r2SCAN with independent particles and HSE06's gap, at long wavelengths run on AgAsIn2Te2 in No. 9 finished: long-wavelength birefringence in the independent-particle approximation = 0.064, zero-frequency IPA refractive index n(0) = 3.19